DFT results

Compound  Space group  System  Functional  Mean transverse strain [%]
2H-tungsten diselenide  -  -1% uniaxial strain along [11-20]  r2SCAN+D3(BJ)  0.186
Mo6Al7  R-3m  +1% uniaxial strain along [0001]  r²SCAN  -0.208